DFT results

1. Rb₂ZnBr₄ in Pnma, no. 62: r2SCAN+rVV10 volume of the conventional unit cell 953.4 Å³, number of formula units Z 4
2. RbGeI₃ in Pm3̄m, no. 221: rVV10+SOC conventional cell volume (Z = 1) 208.2 Å³
3. Zr₂AlC MAX phase: DFT (r2SCAN) unit cell volume 139.1 Å³, number of atoms in the cell 8
4. V2Bi in I4/mmm: r2SCAN+rVV10 unit cell volume 230.8 Å³, number of formula units Z 4
5. rock salt CsCl: DFT (PBEsol) cell volume 328.4 Å³, number of atoms in the cell 8
6. AlS in R3̄m, no. 166: DFT-LDA volume of the unit cell (hexagonal axes) 250.9 Å³, number of formula units Z 6
7. Sc₂Bi₂TeSe in P4mm, no. 99: DFT (r2SCAN) volume of the unit cell (6 atoms) 157.5 Å³
8. hexagonal CuS: DFT (r2SCAN) unit-cell volume (12 atoms) 201.5 Å³, volume per atom 16.79 Å³
9. TaNb₂Si₄Ge₂ in P1, no. 1: hybrid DFT (HSE06) unit cell volume 134.2 Å³, number of atoms in the cell 9, volume per atom 14.92 Å³
10. ScAu₂ in I4/mmm, no. 139: DFT (PBEsol) unit cell volume (Z = 2) 107.0 Å³
11. LaNiGa₂ in Cmmm, no. 65: DFT (PBE) volume of the unit cell (Z = 4) 321.6 Å³, volume per atom 20.10 Å³
12. Rb₅Pd₂Cl₉ in C2/m, no. 12: DFT (r2SCAN) unit cell volume 950.7 Å³, number of atoms in the cell 32
13. CuHfF6 in R-3: MACE-MPA-0 (machine-learned potential) unit cell volume (hexagonal axes, 24 atoms) 382.1 Å³
14. Y₁₅MnGe₁₆O₅₆ in Cm, no. 8: DFT (r2SCAN) volume of the conventional unit cell (Z = 2) 1934 Å³
15. HfGeSiO₆ in P2, no. 3: CHGNet 0.3.0 (machine-learned potential) unit cell volume 164.8 Å³, number of atoms in the cell 9
16. Mg₄SnTe₅ in Immm, no. 71: Hartree-Fock volume of the conventional unit cell 598.9 Å³, number of formula units Z 2